Computed values

YCuNiS4 (Fmmm) was studied in r2SCAN+rVV10 (remark: the magnetic order is undecided), where its maximum on-site magnetic moment equals 0.77 μ_B, its saturation magnetisation μ_0M_s equals 0.08 T, its absolute value of the spin polarization at EF equals 57 % and its FM stabilisation energy against the most favourable competing order equals 2 meV per magnetic atom.

CuMnAm₂O₆ (P2₁/c) was studied in r2SCAN+U, where its Cu-site μ_spin magnitude (incl. SOC) equals 0.56 μ_B, its Mn-site μ_spin magnitude (incl. SOC) equals 2.93 μ_B, its Am-site μ_spin magnitude (incl. SOC) equals 5.07 μ_B and its total spin moment M_spin with spin–orbit coupling (SOC) equals 13.68 μB per formula unit.

Ba₂TiSeS₃ (Immm) was studied in r2SCAN+rVV10, where its imaginary part of the interband dielectric function at 3 eV equals 4.2 and its imaginary part of the interband dielectric function at 5 eV equals 6.6.

Within r2SCAN+rVV10, Fr₂RuBr₆ (Fm-3m) is found to have an electric field gradient Vzz at Br of 37.7 ×10²¹ V/m², an EFG asymmetry (Br) of 0.17, a Br NQCC (absolute value) of 281 MHz and a maximum bromine nuclear quadrupole resonance (NQR) frequency of 141 MHz.

CdInAsS (R3m) was studied in vdW-DF-cx, where its density equals 5.19 g/cm3 and its energy above the convex hull of competing phases equals 19 meV atom⁻¹.

Within r2SCAN, ZrCrSi (Pnma) is found to have a net magnetization of 0.00 μB/atom.

LaY₂Mg₃Ir₃ (Amm2) was studied in r2SCAN, where its electric field gradient Vzz at La equals -1.43 ×10²¹ V/m², its La NQCC (absolute value) equals 7.15 MHz, its maximum lanthanum nuclear quadrupole resonance (NQR) frequency equals 1.43 MHz, its electric field gradient Vzz at Y equals -2.53 ×10²¹ V/m² and its EFG asymmetry (Y) equals 0.94.

Within r2SCAN+U and HSE06, MnSiO3 (Pbcn) is found to have a total (electronic + ionic) dielectric constant of 8.8. When MnSiO3 (rhodonite, P-1) is measured, the static permittivity is 7.1.

RhCu4Zn5 (P4/mmm) was studied in r2SCAN, where its average Rh Bader charge equals -0.56 e, its average Cu Bader charge equals -0.15 e and its average Zn Bader charge equals 0.23 e.

Within r2SCAN with HSE06 band edges, a beryllium substitutional on boron in Sr₆YAl(BO₃)₆ (R-3) is found to have a PL band width W(300 K) for electron capture by the 0 state of 0.74 eV.

Within HSE06, Pb₂Cd₃S₄Se (R3m) is found to have a calculated Eg of 1.53 eV.

A zinc-on-tellurium antisite in ordered Mg₀.₇₅Zn₀.₂₅Te (P-43m) (in the growth environment that most promotes this defect) was studied in r2SCAN+rVV10 with HSE06 band edges (remark: further charges may be stable), where its formation energy for EF in the middle of the band gap equals 3.23 eV.